Calculated properties

KRbAsOF5 (Imm2); SevenNet-0+D3(BJ) (machine-learned potential); energy of formation -2.38 eV per atom
Ti2GeO (R3m); PBEsol; energy of formation -1.46 eV per atom
Li2BeSn (F-43m); MS0; energy of formation -0.20 eV per atom
NaBNH5 (Pbca); r²SCAN+rVV10; energy of formation -0.42 eV per atom